DFT results

| crystal | symmetry | case | functional | remark | result |
|---|---|---|---|---|---|
| Pb₂CrF₇ (lead chromium fluoride) | #14 | - | r2SCAN+U | - | energy above the hull (EAH) 0.0 meV per atom; theoretical density 6.83 g/cm^3; formation energy with SOC -2.715 eV/atom |
| NdPt₂(111)/Ba₃Nb₂O₈(0001) | - | - | r2SCAN+rVV10 | - | d_min (film–substrate) 2.32 Å; interface dipole (ID) 2.47 eV |
| Sr₄CdF₁₀ (strontium cadmium fluoride) | #87 | - | r2SCAN meta-GGA | - | average volume of strontium atoms by Bader partitioning 16.2 Å³; average volume of cadmium atoms by Bader partitioning 14.4 Å³; average volume of fluorine atoms by Bader partitioning 15.1 Å³ |
| P63/mmc BN(0001) on P63/mmc Ti(0001) | - | - | r2SCAN+rVV10 | an idealized interface; this method failed its lab check | static (relaxed-ion) inverse interfacial capacitance -5.9 m²/F; ΔEOT (relaxed ions) -2.0 Å |
| Li2BeSiS4 | I-4 | - | r2SCAN meta-GGA | - | C16 -0.6 GPa |
| Y₄ZnSe₃ (yttrium zinc selenide) | #139 | - | r2SCAN meta-GGA | - | average volume per atom 24.3 Å³/atom |
| rhombohedral lanthanum aluminate | #167 | complex of a Sr dopant on a La site and H in an interstitial position | HSE06 hybrid DFT | - | binding energy Eb (neutral defects, positive if bound) 5.36 eV |
| Ir₃Si (iridium silicide) | #140 | dilute Co impurity | r2SCAN meta-GGA | it replaces Ir; with a chemical potential of 0.0 eV for the replaced atom | solution enthalpy referenced to the pure solute element 0.26 eV |
| Hf₄GaC₂Se | #187 | - | r2SCAN meta-GGA | - | worst-axis ρ0λ 55.8 ×10⁻¹⁶ Ω m² |
| Be₂Sn₃Se₃S₃Cl₄ (102̄) surface | #10 | - | r2SCAN meta-GGA | - | surface energy per unit area 0.14 J/m² |
| Ir(110)/1L-GeSe junction | - | - | r2SCAN+rVV10 | the sheet didn't stay whole | work per unit area to rigidly separate the interface 4.885 J/m²; work function Φ of the contact 4.836 eV |
| (NH4)2KSiF7 | P212121 | - | r2SCAN meta-GGA | - | magnetic moment 0.00 μB/atom |
| AlTi₂O₅ (aluminum titanium oxide) | #63 | - | r2SCAN+U shifted to the HSE06 gap | - | direct absorption edge (α = 10 μm⁻¹) 0.70 eV; η_max of an ideal 0.5 μm thick solar cell (direct transitions only) 13.7 % |
| KDyS₂ (potassium dysprosium sulfide) | #166 | vacancy on the Dy sublattice, in the growth regime where the defect forms most readily | r2SCAN+rVV10 with HSE06 band edges | further charges may be stable | formation energy with the Fermi level at midgap 2.64 eV |
| PrTeCl | #129 | - | r2SCAN+rVV10 | - | Pr–Cl nearest-neighbor distance 2.99 Å; Pr–Te nearest-neighbor distance 3.27 Å |
| zinc telluride | #216 | complex of an Al dopant on a Zn site and a Cl dopant on a Te site | r2SCAN meta-GGA | Al_Zn–Cl_Te(-2) can rearrange into a lower defect; the host may rearrange around Al_Zn–Cl_Te(-2); Al_Zn–Cl_Te can rearrange into a lower defect | metastable ε(−2/−1) − Ev 1.58 eV |